First-principles data

compound & space group & method & volume of the unit cell [Å³] & number of atoms in the cell \\
\hline
CuNiFeCr & P4mm, #99 & PW91 & 45.94 & 4 \\